Computed values

Nb3RhN (#63) by r2SCAN meta-GGA => atomic volume 14.6 A^3/atom